First-principles data

According to SevenNet-l3i5 (machine-learned potential), K3Na2AgTe3 [Amm2] has a V/N of 33.1 A^3/atom.
At the r2SCAN+rVV10 level, Ce2H2IBr3 [P3m1] shows an iodine electric field gradient (V_zz) of 7.85 ×10²¹ V/m², an EFG asymmetry (I) of 0.07, an I NQCC (absolute value) of 131 MHz and a frequency of the uppermost I NQR line of 39.1 MHz.
At the r2SCAN+rVV10 with HSE06 band edges level, cubic ceria(110)/cubic aluminum phosphide (110) shows an E_v(film) - E_v(substrate) of -2.36 eV and an E_c(film) - E_c(substrate) of -1.14 eV.
At the rSCAN level, HfW3N2 [P4mm] (remark: doubtful: it includes the strain energy of another functional's geometry) shows a formation energy per atom of -0.71 eV atom⁻¹.
At the DFT-HSE06 level, Gd3MoO7 [P2_12_12_1] shows a calculated bandgap energy of 1.96 eV.
At the DFT-r2SCAN level, a random mixed crystal of MgGe0.5Si0.5As2 [I-42d] shows a ΔH_mix of 0.6 meV per atom, an interaction parameter Ω of 0.010 eV per shared site, a ρ_calc of 3.88 g/cm^3 and an excess volume over the linear Vegard interpolation between end members of 0.0 %.
At the DFT-r2SCAN level, Mn6ZnGeN2 [P4/mmm] shows a normalized volume derivative of the magnetic moment, (V/M)(dM/dV) of 0.77 and a bulk modulus B of 109 GPa.
According to DFT-r2SCAN, La3Pd3Al8 [Immm] has an electron occupation of the 3p subshell per aluminum atom of 2.1 and an Al 3p-band center vs. E_F (occupied states) of -2.79 eV.
According to DFT-r2SCAN, Ti3TaC [C2/m] has an optical reflectivity R at 450 nm of 47 %, an optical reflectivity R at 550 nm of 50 %, an optical reflectivity R at 633 nm of 52 % and an optical reflectivity R at 650 nm of 52 %.
At the DFT-r2SCAN level, SrPt3Ga4 [P4/mmm] (remark: metallic, and in good metals electrons carry most of the heat) shows an electronic thermal conductivity at 300 K from the Wiedemann–Franz law (PBEsol) of 38 W/(m K), a ratio of bulk to shear moduli (K/G) of 4.58, a v_l of 3.70 km/s, a v_t of 1.52 km/s, a v_m of 1.72 km/s, a Debye temperature of 192 K and a κ_L,min of 0.53 W/(m K).
According to r2SCAN+rVV10, the cubic chromium(110)/cubic gold(110) interface, lattice match 2 has an interfacial work of separation of 3.70 J/m², a d_min (film–substrate) of 2.65 Å and a contact potential V_c of -0.124 eV.
At the DFT-r2SCAN level, AlGaPN [I-4m2] shows a ρ_calc of 4.549 g/cm^3, a mean nearest-neighbor separation of 2.294 Å, an a-axis lattice constant of 4.699 Å, a unit-cell edge length c of 9.372 Å, an average distance between Ga and its 6 nearest neighbours of 2.371 Å and an average distance between Al and its 6 nearest neighbours of 2.326 Å.
At the HISS level, TiMn3Ir2Al2 [P-4m2] shows an electronic DOS in a window of about ±0.4 eV centered on the Fermi energy of 0.239 states/eV per atom, a spin polarization near the Fermi level of 50.57 % and a largest on-site spin moment of 4.200 μB.
At the DFT-r2SCAN level, Tl2AmP4O12 [I-4] shows a m_e* (∥ ab) of 3.0 mₑ and an electron effective mass m_e* along the c direction of 0.80 mₑ.
According to r2SCAN+U+rVV10, BaGd2NiO5 [Immm] has a maximum local moment m_max of 6.85 μB, a μ_0M_s of 0.00 T and an energy by which FM order is favored over the best competing order of -23 meV per magnetic atom.
At the DFT-PBEsol level, LiAgAl2Te4 [I-4] shows a lowest zone-centre optic mode frequency (negative when imaginary) of 37.48 1/cm, a mean electronic dielectric constant ε_∞ of 7.566 and a directionally averaged long-wavelength refractive index of 2.751.